Q: What does DFT (PBEsol) give for Hg4 Se1 Te3 [R3m]?
A: The unit cell volume (hexagonal axes) is 796.3 Å³, the number of atoms in the cell is 24 and the volume per atom is 33.18 Å³.

Task: estimate the r2SCAN+rVV10 result for Ho1 Mn1 P1 S1 [P3m1].
Answer: cell volume (8 atoms) 172.7 Å³

Q: What does SevenNet-l3i5 (machine-learned potential) give for Li6BiSb [C2/m]?
A: The cell volume V (Z = 4) is 659.5 Å³.

Q: What does DFT (PBEsol) give for Bi1 Ga1 Sn2 [I-42d]?
A: The unit cell volume (Z = 4) is 534.6 Å³ and the volume per atom is 33.41 Å³.

Q: What does DFT (PBEsol) give for Er1 Mg2 Na1 [Fm-3m]?
A: The volume of the conventional unit cell (Z = 4) is 421.8 Å³.

Task: estimate the DFT (r2SCAN) result for CsNaPdC2 [Pmm2].
Answer: cell volume 131.6 Å³ and number of formula units Z 1

Q: What does hybrid DFT (HSE06) give for Ag1 Sc1 Se2 [P-3m1]?
A: The unit cell volume is 87.69 Å³ and the number of formula units Z is 1.

Task: estimate the DFT (PBEsol) result for Au3 Ba3 Zn2 [Cmcm].
Answer: unit-cell volume (Z = 4) 854.7 Å³

Task: estimate the PET-MAD-S 1.6 (machine-learned potential) result for Mg1 Pb1 Se3 Sn1 [P3m1].
Answer: unit cell volume 155.0 Å³ and number of atoms in the cell 6

Q: What does r2SCAN+SOC give for ZrV2Al2 [P4/mbm]?
A: The unit cell volume (Z = 2) is 161.3 Å³ and the volume per atom is 16.13 Å³.

Q: What does DFT (PBEsol) give for Cu1 Ni2 W1 [P4/mmm]?
A: The volume of the unit cell is 47.72 Å³ and the number of atoms in the cell is 4.

Q: What does DFT (r2SCAN) give for Co3 Pt3 Ti2 [Pmmm]?
A: The unit-cell volume is 107.3 Å³ and the number of formula units Z is 1.

Q: What does PET-OMAD-S (machine-learned potential) give for SrSn2Sb2 [C2/m]?
A: The volume of the conventional unit cell (10 atoms) is 314.9 Å³ and the volume per atom is 31.49 Å³.

Q: What does DFT (r2SCAN) give for Ir5 Nb1 Ti6 [Immm]?
A: The unit-cell volume (Z = 2) is 361.7 Å³.

Task: estimate the hybrid DFT (HSE06) result for SnSi4 [I41/amd].
Answer: volume of the unit cell (20 atoms) 453.4 Å³

Task: estimate the PET-OMat-S (machine-learned potential) result for Ca1 Nb2 O6 Sr1 [Pmn2₁].
Answer: cell volume V (20 atoms) 262.8 Å³